With HSE06, on the structure from r2SCAN, we obtain for orthorhombic gadolinium scandate an ion-clamped dielectric constant of 4.21.